{"formula": "monoclinic thallium(I) telluride", "sg": "C2/c", "xc": "HSE06 hybrid DFT", "unit cell volume (Z = 44) [Å³]": 4648}
{"formula": "monoclinic HgCd₃SSe₃", "sg": "Cm", "xc": "HSE06 hybrid DFT", "unit cell volume [Å³]": 451.1, "number of formula units Z": 2}
{"formula": "HfTiAl4", "sg": "F-43m", "xc": "HSE06 hybrid DFT", "unit cell volume (24 atoms) [Å³]": 396.5, "volume per atom [Å³]": 16.52}
{"formula": "monoclinic C₈H₄N₂", "sg": "P2₁/c", "xc": "r2SCAN+rVV10", "unit cell volume (Z = 2) [Å³]": 303.2}
{"formula": "orthorhombic ScHfZrAl", "sg": "Pmmm", "xc": "r2SCAN meta-GGA", "unit cell volume (4 atoms) [Å³]": 82.76}
{"formula": "tetragonal LiAgMoO₄", "sg": "I-4", "xc": "DFT (PBEsol)", "unit cell volume [Å³]": 215.9, "number of atoms in the cell": 14}
{"formula": "monoclinic Ag₂SiTe₃", "sg": "Cc", "xc": "HSE06 hybrid DFT", "unit cell volume (Z = 4) [Å³]": 732.7}
{"formula": "rhombohedral GdZnON", "sg": "R-3m", "xc": "r2SCAN+rVV10", "unit cell volume (hexagonal axes) [Å³]": 313.2, "number of atoms in the cell": 24}
{"formula": "Ba2Cu2PSb", "sg": "Amm2", "xc": "DFT (PBEsol)", "unit cell volume (12 atoms) [Å³]": 306.5}
{"formula": "rhombohedral La₄Ti₃O₁₂", "sg": "R-3", "xc": "HSE06 hybrid DFT", "unit cell volume (hexagonal axes, Z = 3) [Å³]": 696.5}
{"formula": "Ta3Ru", "sg": "Immm", "xc": "PET-MAD-S 1.6 (machine-learned potential)", "unit cell volume (Z = 2) [Å³]": 133.9}
{"formula": "monoclinic In₂BiSbSe₄Te₂", "sg": "Cm", "xc": "rVV10", "unit cell volume (20 atoms) [Å³]": 598.5}
{"formula": "monoclinic W₂Se", "sg": "C2/m", "xc": "DFT (PBEsol)", "unit cell volume [Å³]": 422.0, "number of formula units Z": 8}
{"formula": "tetragonal Fe₆ZnInH₂", "sg": "P4/mmm", "xc": "r2SCAN meta-GGA", "unit cell volume (Z = 1) [Å³]": 106.3, "volume per atom [Å³]": 10.63}
{"formula": "Sr4As2O", "sg": "I4/mmm", "xc": "r2SCAN+rVV10", "unit cell volume (Z = 2) [Å³]": 379.5, "volume per atom [Å³]": 27.11}
{"formula": "hexagonal zinc telluride", "sg": "P6₄22", "xc": "DFT (PBE)", "unit cell volume [Å³]": 159.8, "number of formula units Z": 3}
{"formula": "CaPb2WO6", "sg": "Pa-3", "xc": "r2SCAN meta-GGA", "unit cell volume [Å³]": 596.0, "number of formula units Z": 4}
{"formula": "rhombohedral In₃ClF₂", "sg": "R3", "xc": "r2SCAN+rVV10", "unit cell volume (hexagonal axes, 72 atoms) [Å³]": 1691, "volume per atom [Å³]": 23.49}
{"formula": "LaScB2O6", "sg": "R-3", "xc": "DFT (PBEsol)", "unit cell volume (hexagonal axes, 30 atoms) [Å³]": 350.5}
{"formula": "cubic V₆HgGe", "sg": "Pm-3", "xc": "PET-OMAD-S (machine-learned potential)", "unit cell volume (Z = 1) [Å³]": 110.1, "volume per atom [Å³]": 13.76}
{"formula": "Li(NH3)I", "sg": "Cmc21", "xc": "r2SCAN+rVV10", "unit cell volume (Z = 4) [Å³]": 378.7}
{"formula": "monoclinic Na₂Sr₂PbO₅", "sg": "Cm", "xc": "r2SCAN meta-GGA", "unit cell volume [Å³]": 297.4, "number of atoms in the cell": 20}
{"formula": "monoclinic YTi₆Cl₁₆", "sg": "P2/m", "xc": "r2SCAN+rVV10", "unit cell volume [Å³]": 531.5, "number of atoms in the cell": 23}
{"formula": "Mg32C15P", "sg": "Im-3m", "xc": "r2SCANh", "unit cell volume (96 atoms) [Å³]": 1302}
{"formula": "SnPo", "sg": "F-43m", "xc": "r2SCAN+rVV10+SOC", "unit cell volume (Z = 4) [Å³]": 380.8}
{"formula": "RuPdSi", "sg": "F-43m", "xc": "SCAN", "unit cell volume [Å³]": 174.8, "number of formula units Z": 4}
{"formula": "trigonal CdTiTeO₆", "sg": "P312", "xc": "DFT (PBEsol)", "unit cell volume [Å³]": 110.5, "number of atoms in the cell": 9, "volume per atom [Å³]": 12.28}
{"formula": "Mg3PSb", "sg": "Cmme", "xc": "PET-OMAD-S (machine-learned potential)", "unit cell volume [Å³]": 487.3, "number of formula units Z": 4}
{"formula": "cubic Y₆Ni₁₆Ge₇", "sg": "Fm-3m", "xc": "r2SCAN meta-GGA", "unit cell volume [Å³]": 1675, "number of formula units Z": 4}
{"formula": "hexagonal yttrium manganite", "sg": "P6₃cm", "xc": "r2SCAN meta-GGA", "unit cell volume [Å³]": 371.1, "number of formula units Z": 6}
{"formula": "tetragonal Sn₆Pb₂TeSe₇", "sg": "I4/mmm", "xc": "DFT (PBEsol)", "unit cell volume (32 atoms) [Å³]": 883.8}
{"formula": "tetragonal Ti₉S₂", "sg": "I4₁/amd", "xc": "r2SCAN meta-GGA", "unit cell volume [Å³]": 1418, "number of formula units Z": 8}